Calculations on Y4O3 (Fmmm) with r²SCAN yield a volume of the conventional unit cell (28 atoms) of 458.8 Å³ and a volume per atom of 16.39 Å³.
With r2SCAN-L, we obtain for W (P6/mmm) a unit cell volume (3 atoms) of 49.52 Å³.
Calculations on fcc Pb with r2SCANh yield a volume of the unit cell of 123.4 Å³, a number of atoms in the cell of 4 and a volume per atom of 30.84 Å³.
Calculations on trigonal IrTe2 with PBE+D3(BJ) yield a unit cell volume of 71.06 Å³, a number of atoms in the cell of 3 and a volume per atom of 23.69 Å³.
Calculations on InKTe2 (I4/mcm) with r2SCAN+rVV10 yield a cell volume (Z = 4) of 542.4 Å³ and a volume per atom of 33.90 Å³.
With r²SCAN, we obtain for Ti2HfN4 (Fd-3m) a conventional cell volume (Z = 8) of 647.4 Å³.
Calculations on SnPuRbCl6 (P312) with r2SCAN+rVV10 yield a volume of the unit cell of 306.1 Å³ and a number of atoms in the cell of 9.
Calculations on HfSiGeO6 (P2) with MACE-MPA-0 (machine-learned potential) yield a cell volume V (Z = 1) of 164.3 Å³.